Calculated properties

Compound, Space group, Method, Net moment [μB/formula unit]
monoclinic K2NaO8RbRu2, P21/c, DFT-r2SCAN, 0.00